YCr(BO3)2 [R-3] / HSE06 with independent particles / HSE06 Abbe number: 47.7 / electronic dielectric constant ε∞ (HSE06, IPA): 3.30 / α_HSE06(193 nm): 9.30 per μm